Simulation summary

We ran r2SCAN+D3(BJ) on LuScS2Cl2 (Pmm2) and found that its cell volume (Z = 1) is 144.5 Å³. We ran WC on Cu2Ta2P3Cl3 (Amm2) and found that its cell volume is 343.3 Å³ and its number of formula units Z is 2. When the Sr-Pt-In-Ga compound Sr2PtIn3Ga4 (P-4m2) is calculated with MS-B86bl, the cell volume (Z = 1) is 235.6 Å³ and the volume per atom is 23.56 Å³. We ran PBE+D3(BJ) on TiReS3Te (P3m1) and found that its cell volume is 117.9 Å³, its number of atoms in the cell is 6 and its volume per atom is 19.66 Å³. We ran DFT-PBE on the thulium manganese nickel carbide Tm3Mn2Ni11C2 (Cmmm) and found that its cell volume (36 atoms) is 459.0 Å³ and its volume per atom is 12.75 Å³. We ran DFT-PBE on Ge2Sb2Te5 (P1) and found that its cell volume (Z = 1) is 289.1 Å³. When the Nb-Mo compound NbMo (Pm-3m) is calculated with DFT-r2SCAN, the cell volume is 33.37 Å³ and the number of formula units Z is 1. We ran DFT-r2SCAN on PrPt4Ga (P-6m2) and found that its cell volume is 110.8 Å³, its number of formula units Z is 1 and its volume per atom is 18.46 Å³. When the strontium tin telluride SrSn2Te3 (P-3m1) is calculated with BLYP, the cell volume (6 atoms) is 224.7 Å³ and the volume per atom is 37.45 Å³. We ran r2SCAN+rVV10 on K2Mn(BO3)2 (R-3m) and found that its cell volume (hexagonal axes, Z = 3) is 368.6 Å³. When the niobium tungsten molybdenum sulfide NbWMo2S8 (Imm2) is calculated with GFN1-xTB (tight binding) (remark: doubtful: it relaxed to a cell whose proportions differ from the given one's by over 8%), the cell volume (Z = 2) is 411.6 Å³. We ran PBE+U on the strontium gadolinium manganese oxide Sr3GdMn4O12 (Pm) and found that its cell volume is 233.6 Å³ and its number of formula units Z is 1. We ran r2SCAN-L on the Hf-Ta-Ga compound HfTaGa (Ima2) and found that its cell volume (12 atoms) is 216.1 Å³. We ran EAM (force field) on the Co-Ag-Au compound Co5Ag6Au (P3m1) and found that its cell volume is 176.7 Å³ and its number of atoms in the cell is 12. When Ca5Ge2Po2 (Cmce) is calculated with DFT-r2SCAN, the cell volume (Z = 4) is 1053 Å³ and the volume per atom is 29.25 Å³. When K6Ir2O9 (Pmmn) is calculated with r2SCANh, the cell volume is 595.3 Å³, the number of atoms in the cell is 34 and the volume per atom is 17.51 Å³. When NaAl2S3I (Cm) is calculated with DFT-r2SCAN, the cell volume is 371.9 Å³ and the number of formula units Z is 2. We ran DFT-PBEsol on the Ni-Cu-Al compound Ni2CuAl2 (P3m1) and found that its cell volume (5 atoms) is 64.91 Å³. We ran DFT-PBEsol on Hf3TaC4 (Pm-3m) and found that its cell volume (8 atoms) is 94.68 Å³. We ran WC on cubic Laves phase ZrCo2 and found that its cell volume (Z = 8) is 317.2 Å³ and its volume per atom is 13.22 Å³. We ran PET-OMAD-S (machine-learned potential) on the zinc lead tin telluride ZnPb2Sn2Te5 (Cm) and found that its cell volume is 639.3 Å³, its number of formula units Z is 2 and its volume per atom is 31.97 Å³. We ran PET-MAD-S 1.6 (machine-learned potential) on the yttrium scandium nitride YScN2 (P4/mmm) and found that its cell volume is 52.58 Å³ and its number of atoms in the cell is 4. We ran DFT-PBEsol on MgIn7La4Pt2Li2 (P1) and found that its cell volume (Z = 1) is 373.1 Å³. When IrAlSi (Cmce) is calculated with DFT-r2SCAN, the cell volume is 713.3 Å³ and the number of atoms in the cell is 48.